First-principles data

Within r2SCAN meta-GGA, Cr2MoCN2 [P63/mmc] is found to have a formation energy of -0.44 eV/atom.